DFT results

HSE06 gives C8H18N4O5 (C2) a calculated bandgap energy of 5.2 eV.
r2SCAN+D4 gives wulfenite (PbMoO4) a calculated bandgap energy of 3.0 eV.
PBE0 predicts that zinc-blende BeSe (F-43m) (structure from r2SCAN relaxation) has a calculated bandgap energy of 4.2 eV. Experiment gives BeSe (F-43m) a band gap of 4.3 eV (adamantine, 300 K).
r2SCAN+rVV10 gives Mg2InSbN4 (Pc) a calculated bandgap energy of 1.6 eV.